BaAgCuBi$_{2}$ (P4/nmm); r²SCAN+rVV10+SOC; unit cell volume (Z = 2): 267.8 Å³
A15 Ti3Ir (Pm-3n); r2SCAN meta-GGA; unit cell volume: 125.3 Å³; number of atoms in the cell: 8
SrNi$_{3}$O$_{6}$ (P2/m); r2SCAN meta-GGA; unit cell volume (20 atoms): 247.0 Å³; volume per atom: 12.35 Å³
marcasite-type FeP$_{2}$ (Pnnm); DFT (PBEsol); unit cell volume: 73.70 Å³; number of atoms in the cell: 6
CsAg$_{4}$BaTe$_{4}$ (P4/mmm); r²SCAN+rVV10; unit cell volume (10 atoms): 301.7 Å³
YMg$_{3}$Si$_{4}$ (Amm2); r2SCAN meta-GGA; unit cell volume: 316.8 Å³; number of atoms in the cell: 16
CaIr$_{2}$B$_{2}$ (Fddd); r2SCAN meta-GGA; unit cell volume (40 atoms): 586.0 Å³
K (Im-3m); DFT (PBE) (remark: doubtful); unit cell volume (2 atoms): 147.2 Å³; volume per atom: 73.58 Å³